Computed values

orthorhombic Lu2 Ni3 Si5 [No. 72] / DFT-r2SCAN / unit cell volume 574.3 Å³ / number of formula units Z 4
NbRu3 [I4/mmm] / PET-MAD-S 1.6 (machine-learned potential) / volume of the unit cell 116.9 Å³ / number of atoms in the cell 8
orthorhombic Rh2 Ti1 [No. 65] / DFT-r2SCAN / conventional cell volume 170.8 Å³ / number of atoms in the cell 12
monoclinic Ag2 Ga1 Y3 [No. 12] / DFT-r2SCAN / conventional cell volume 282.6 Å³ / number of atoms in the cell 12
orthorhombic Ba1 O6 Sr1 Zr2 [No. 44] / MACE-MPA-0 (machine-learned potential) / unit cell volume 298.4 Å³ / number of formula units Z 2
cubic rubidium hexabromoantimonate(IV) [No. 225] / DFT-PBEsol / conventional cell volume 1198 Å³ / number of atoms in the cell 36
rhombohedral B4 Br1 Sc3 [No. 166] / DFT-r2SCAN / volume of the unit cell (hexagonal axes) 301.4 Å³ / number of formula units Z 3
rock salt cesium bromide / PET-OMAD-S (machine-learned potential) / conventional cell volume (Z = 4) 371.4 Å³